Simulation summary

We ran r2SCAN+SOC on monoclinic CuPdF4 in P21/c, no. 14 and found that its orbital moment per Cu atom (M ∥ a) is 0.029 μB, its orbital moment per Pd atom (M ∥ a) is 0.014 μB, its orbital magnetic moment of copper with spins along the b axis is 0.044 μB and its orbital magnetic moment of palladium with spins along the b axis is 0.001 μB.